DFT results

Crystal  Space group  System  Theory  Remark  Result
InS  Pnnm  -  r2SCAN meta-GGA  -  electric field gradient V_zz at In -15.6 ×10²¹ V/m²; (V_xx − V_yy)/V_zz at the In site 0.22; In quadrupolar coupling constant C_Q (absolute value) 291 MHz; highest zero-field quadrupole resonance frequency of the In nuclei 48.4 MHz; electric field gradient V_zz at S -6.40 ×10²¹ V/m²; (V_xx − V_yy)/V_zz at the S site 0.40
AgPdSc₄  Cmmm  -  r2SCAN meta-GGA  without LO-TO splitting  highest-frequency Γ mode without LO–TO splitting 226 cm⁻¹
Mo₂WSe₂S₄  P3m1  n-type conduction  HSE06 + SOC  -  Seebeck coefficient at 600 K and a carrier concentration of 1e+18 cm⁻³ -548 μV K⁻¹; Seebeck coefficient at 600 K and a carrier concentration of 1e+19 cm⁻³ -350 μV K⁻¹; Seebeck coefficient at 600 K and a carrier concentration of 1e+20 cm⁻³ -155 μV K⁻¹; Seebeck coefficient at 600 K and a carrier concentration of 1e+21 cm⁻³ -70 μV K⁻¹
TaNbSi3C5  P3m1  -1% uniaxial strain along [1-100]  DFT (PBEsol)  -  theoretical band gap 0.00 eV
Ca2Pt3ZnGa4  P-4m2  -  r2SCAN meta-GGA  -  spectral extent of optical hyperbolicity 0.00 eV; mean imaginary part of the interband dielectric function from 800 to 2500 nm 44
AmLi₈O₆  R3̄  -  r2SCAN meta-GGA  -  modulus of the Am atomic spin moment with SO coupling 4.45 μB; net spin magnetic moment including spin–orbit interaction 4.86 μB per formula unit
Cu2MgCr4S8  R-3m  -  r2SCAN meta-GGA  -  net magnetic moment μ 0.80 μ_B/atom
Fe₂₄AsSe₃S₂₀  Cmm2  -  r2SCAN meta-GGA  -  ρ_calc 3.97 g/cm^3; energy above the lowest-energy combination of other phases 13 meV per atom; E_coh per atom 4.28 eV per atom; density of states at the Fermi energy 0.19 per eV per atom
GaCu₂Ba  P6₃/mmc  -  r2SCAN meta-GGA  metallic, and in good metals electrons carry most of the heat  B/G ratio 2.55; longitudinal sound velocity 3.71 km/s; S-wave velocity V_S 1.88 km/s; average elastic wave velocity v_m 2.11 km/s; Debye temperature θ_D 223 K; minimum phonon thermal conductivity 0.52 W/(m·K)
In₄Ag₃PdBa₂  P4̄m2  -  r2SCAN meta-GGA  -  imaginary part of the interband dielectric function at 0.5 eV 57; imaginary part of the interband dielectric function at 0.75 eV 48; imaginary part of the interband dielectric function at 1 eV 32; imaginary part of the interband dielectric function at 1.25 eV 31; imaginary part of the interband dielectric function at 1.5 eV 24; imaginary part of the interband dielectric function at 2 eV 11
Na4OI2  I4/mmm  electrons  r²SCAN + SOC  -  Seebeck coefficient at 600 K and a carrier concentration of 1e+18 cm⁻³ -428 μV K⁻¹; Seebeck coefficient at 600 K and a carrier concentration of 1e+19 cm⁻³ -235 μV K⁻¹; Seebeck coefficient at 600 K and a carrier concentration of 1e+20 cm⁻³ -83 μV K⁻¹
TiO(SO4)  C2/c  (001) surface, ending in O over 3 O and, on the other side, ending in O over Ti  r2SCAN meta-GGA  -  average surface energy of the two slab faces 0.68 J/m2; E_SS − E_V (filled surface states) 0.61 eV; mean surface stress (f_xx + f_yy)/2 (tension positive) 0.0 N/m